Computed values

| Compound | Space group | Theory | Result |
|---|---|---|---|
| Mn3CBi | Pm-3m, cubic | r2SCAN | cell volume 74.00 Å³; number of atoms in the cell 5 |
| CaMgAu2Al | F222 | PBEsol | cell volume 416.6 Å³; number of atoms in the cell 20; volume per atom 20.83 Å³ |
| HgMgSeTe | Pmn21, orthorhombic | PBEsol | cell volume 242.4 Å³; number of formula units Z 2 |
| MgZrRh2 | Fm-3m, cubic | r2SCAN | cell volume (Z = 4) 258.1 Å³ |
| LiAg2Ge | Fm-3m, cubic | HSE06 | cell volume 260.4 Å³; number of formula units Z 4 |
| Na2SiAsP | Ima2, orthorhombic | PBEsol | cell volume 454.8 Å³; number of atoms in the cell 20 |
| chromium trifluoride (CrF3) | Fddd, orthorhombic | r2SCAN+U | cell volume (64 atoms) 780.8 Å³ |
| BaMoSbO6 | P-31c | PET-OMat-S (machine-learned potential) | cell volume 293.2 Å³; number of formula units Z 2; volume per atom 16.29 Å³ |
| TaCuAl | Amm2, orthorhombic | PET-OMAD-S (machine-learned potential) | cell volume (Z = 8) 340.8 Å³; volume per atom 14.20 Å³ |
| Zr3Ru2NiGa3 | P-62m, hexagonal | HSE06 | cell volume 147.1 Å³; number of formula units Z 1 |
| Co4HfV3 | Im-3m, cubic | r2SCAN | cell volume (Z = 2) 208.5 Å³ |
| Sr2HfSnO6 | I4/m, tetragonal | PBE | cell volume (Z = 2) 276.7 Å³ |
| sulvanite NbCu3Te4 | - | r2SCAN | cell volume 212.0 Å³; number of formula units Z 1 |
| Pd2VGa | I4/mmm | PBE | cell volume (8 atoms) 118.6 Å³; volume per atom 14.83 Å³ |
| Hf3TiO8 | I-42m | PBE | cell volume 261.9 Å³; number of formula units Z 2; volume per atom 10.91 Å³ |
| MgSnSeO6 | P312, trigonal | LDA | cell volume (9 atoms) 96.33 Å³ |
| RbNaHg2Br6 | R-3 | PBEsol | cell volume (hexagonal axes) 1090 Å³; number of atoms in the cell 30 |
| TlScS2 | P63/mmc, hexagonal | r2SCAN | cell volume 185.6 Å³; number of formula units Z 2 |
| MnRhP | P-62m, hexagonal | r2SCAN | cell volume (9 atoms) 120.2 Å³ |
| Ti7F27 | C2/m, monoclinic | r2SCAN+U | cell volume (Z = 2) 992.8 Å³ |
| tetragonal lithium metaborate | - | r2SCAN+rVV10 | cell volume (16 atoms) 113.3 Å³ |
| Au4Ga3Sn3 | P3m1, trigonal | r2SCAN | cell volume (10 atoms) 214.9 Å³ |
| CNb2 | P-3m1, trigonal | r2SCAN | cell volume 42.36 Å³; number of atoms in the cell 3 |
| hcp elemental rubidium | - | vdW-DF | cell volume (2 atoms) 153.8 Å³ |
| CeNi3 | Pm-3m, cubic | r2SCAN+rVV10 | cell volume (4 atoms) 55.92 Å³ |
| TaRhCu4 | F-43m, cubic | PBEsol | cell volume (Z = 4) 298.2 Å³; volume per atom 12.43 Å³ |
| YMoN3 | P21/m | LDA | cell volume (10 atoms) 147.8 Å³; volume per atom 14.78 Å³ |
| ZnTe | P63mc | SevenNet-l3i5+D3(BJ) (machine-learned potential) | cell volume (8 atoms) 226.8 Å³ |
| Nb2Si2C3 | I4/mmm, tetragonal | optB88-vdW | cell volume (14 atoms) 161.5 Å³ |
| ordered Y2Al0.5Ga0.5Si2 | C2/m, monoclinic | r2SCAN+D3(BJ) | cell volume (20 atoms) 401.7 Å³; volume per atom 20.08 Å³ |
| Al2B3N5 | R3m | LDA | cell volume (hexagonal axes, Z = 3) 225.9 Å³ |
| ScCuSn | F-43m, cubic | B3LYP | cell volume (12 atoms) 247.6 Å³ |